DFT results

1. anti-K2NiF4-type Ca₄P₂O: LDA cell volume V (14 atoms) 286.7 Å³, volume per atom 20.48 Å³
2. Rb₂WAs₂O₉ in No. 2: r2SCAN cell volume V (28 atoms) 469.3 Å³
3. Y₆Sb₃AsS₂ in No. 12: r2SCAN+rVV10 cell volume V 617.0 Å³, number of atoms in the cell 24, volume per atom 25.71 Å³
4. CrReB₄ in No. 51: r2SCAN cell volume V 103.3 Å³, number of atoms in the cell 12
5. CuNi₆O₁₂ in No. 44: r2SCAN cell volume V (76 atoms) 754.7 Å³
6. Li₃V₅O₈ in No. 3: r2SCAN+U cell volume V (Z = 1) 146.7 Å³
7. Mg3GeS4 in I-42m: PBEsol cell volume V 379.6 Å³, number of formula units Z 2, volume per atom 23.72 Å³
8. InAlPSb in No. 25: PBE cell volume V 111.8 Å³, number of atoms in the cell 4, volume per atom 27.96 Å³